DFT results

[hybrid DFT (HSE06)] alpha-quartz GeO2 in P3121, N on O's site: transition level above valence band (0/-1) = 3.49 eV, transition level below conduction band (0/-1) = 1.97 eV
[DD-RSH-CAM] strontium orthogermanate in Fddd, orthorhombic, Cl_O: transition level above valence band (+1/-1) = 5.80 eV, transition level below conduction band (+1/-1) = 1.51 eV